First-principles data

| Crystal | Symmetry | Theory | Total magnetic moment [μB/formula unit] |
|---|---|---|---|
| La7Sn3N2 | No. 65 | DFT (r2SCAN) | 0.00 |
| chromium niobate | No. 12 | r2SCAN+U | 0.00 |